## double perovskite Cs₂NaFeCl₆
r2SCAN+U+rVV10 results
density: 3.42 g/cm³
energy above competing phases: -12 meV/atom

## MgFe₂Ge₂ (I4/mmm, no. 139)
DFT-PBE results
density: 6.01 g/cm³
energy above competing phases: 128 meV/atom
cohesive energy: 3.81 eV/atom
states at Fermi level: 0.57 per eV per atom

## CsSi₂(NH)(NH₂)N₂ (P2₁, no. 4)
r2SCAN+rVV10 results
density: 3.54 g/cm³
energy above competing phases: 30 meV/atom
cohesive energy: 4.49 eV/atom

## Sc₂Tc (I4/mmm, no. 139)
DFT (r2SCAN) results
density: 5.17 g/cm³
energy above competing phases: 9 meV/atom
states at Fermi level: 1.01 per eV per atom

## Fe₉Cr₃O₁₆ (C2/m, no. 12)
r2SCAN+U results
density: 5.02 g/cm³
energy above competing phases: 17 meV/atom

## Li₂CuBN₂ (P4₂/mnm, no. 136)
DFT (r2SCAN) results
density: 3.32 g/cm³
energy above competing phases: 141 meV/atom
cohesive energy: 4.46 eV/atom

## SrCrF4 (I4/mcm)
DFT (r2SCAN) results
density: 4.07 g/cm³
energy above competing phases: 14 meV/atom
cohesive energy: 4.97 eV/atom
measured: SrCrF4 (I-4c2): density 4.11 g/cm³ (direct density measurement)

## AgNiCrF₆ (R3, no. 146)
DFT-PBE results
density: 4.61 g/cm³
energy above competing phases: 26 meV/atom
cohesive energy: 3.98 eV/atom

## Tl₂ZnI₄ (P2₁, no. 4)
r2SCAN+rVV10 results
density: 6.02 g/cm³
energy above competing phases: -4 meV/atom
cohesive energy: 2.45 eV/atom

## Ba₃SiO₂ (Pm, no. 6)
DFT (r2SCAN) results
density: 5.09 g/cm³
energy above competing phases: 15 meV/atom
cohesive energy: 4.79 eV/atom

## O1-CoO2 (P-3m1)
DFT (r2SCAN) results
density: 4.92 g/cm³
cohesive energy: 4.47 eV/atom

## Rb₃YP₂ (Ibam, no. 72)
DFT (r2SCAN) results
density: 2.98 g/cm³
energy above competing phases: 8 meV/atom
cohesive energy: 2.99 eV/atom

## MoSBr (F-43m)
rev-vdW-DF2 results
density: 5.62 g/cm³

## LiMgCo2O4 (P2/m)
r2SCAN+U results
density: 4.83 g/cm³

## Bi₂Sn₅I₁₀ (R-3m, no. 166)
r2SCAN+rVV10 results
density: 5.54 g/cm³

## MnTeO2F4 (P-1)
r2SCAN+U results
density: 4.36 g/cm³
energy above competing phases: 79 meV/atom

## Li₃SbO₄ (P2/c, no. 13)
DFT (r2SCAN) results
density: 4.55 g/cm³
cohesive energy: 4.35 eV/atom

## RbNp₃O₈ (Cm, no. 8)
DFT (r2SCAN) results
density: 7.31 g/cm³
cohesive energy: 6.13 eV/atom

## Ca11Sb10 (I4/mmm)
r2SCAN+rVV10 results
density: 4.47 g/cm³
cohesive energy: 3.62 eV/atom
states at Fermi level: 0.248 per eV per atom

## VFeNi₂ (Pmmm, no. 47)
DFT (r2SCAN) results
density: 8.21 g/cm³
energy above competing phases: 54 meV/atom
cohesive energy: 4.79 eV/atom
states at Fermi level: 0.52 per eV per atom

## Nb₄Pd₅Sn₅ (I-4, no. 82)
DFT (r2SCAN) results
density: 8.34 g/cm³
energy above competing phases: 105 meV/atom
cohesive energy: 4.77 eV/atom

## B2 LuMg (Pm-3m)
DFT-PBEsol results
density: 6.644 g/cm³
mean distance to the nearest neighbour: 3.186 Å
lattice constant a: 3.679 Å
mean distance from the Mg site to its 8 nearest neighbours: 3.186 Å
measured: a = 3.727 Å (CsCl type, 298 K)

## Tl₂AgSbTe₄ (I-42m, no. 121)
r2SCAN+rVV10 results
density: 7.49 g/cm³
energy above competing phases: 58 meV/atom
cohesive energy: 2.74 eV/atom

## Cu₂Mn₃O₈ (C2/m, no. 12)
DFT (r2SCAN) results
density: 5.36 g/cm³
energy above competing phases: 12 meV/atom
cohesive energy: 4.70 eV/atom
measured: density 5.23 g/cm³ (monoclinic, single crystal, directly measured density, not X-ray)

## AcRu2Si2 (I4/mmm)
DFT (r2SCAN) results
density: 8.48 g/cm³
energy above competing phases: -167 meV/atom
cohesive energy: 5.98 eV/atom
states at Fermi level: 0.31 per eV per atom

## HfPtGe (Pnma)
DFT (r2SCAN) results
density: 14.71 g/cm³
energy above competing phases: 108 meV/atom
cohesive energy: 6.27 eV/atom
states at Fermi level: 0.05 per eV per atom

## Cs₃InGe₃Cl₁₂ (R3m, no. 160)
r2SCAN+rVV10 results
density: 3.20 g/cm³
energy above competing phases: 39 meV/atom
cohesive energy: 3.27 eV/atom

## BiNi₃O₆ (Cmcm, no. 63)
r2SCAN+rVV10 results
density: 6.74 g/cm³
cohesive energy: 4.53 eV/atom

## NbP₅O₁₅ (P1, no. 1)
DFT (r2SCAN) results
density: 2.81 g/cm³
cohesive energy: 5.42 eV/atom

## Pb₂AlCl₇ (Pmn2₁, no. 31)
r2SCAN+rVV10 results
density: 4.02 g/cm³
energy above competing phases: 25 meV/atom
cohesive energy: 3.51 eV/atom

## CdI2-type GeI₂ (P-3m1, no. 164)
rev-vdW-DF2 results
density: 5.06 g/cm³
energy above competing phases: -135 meV/atom

## NaGaH₈ (I-4, no. 82)
DFT (r2SCAN) results
density: 1.13 g/cm³
energy above competing phases: 31 meV/atom
cohesive energy: 2.33 eV/atom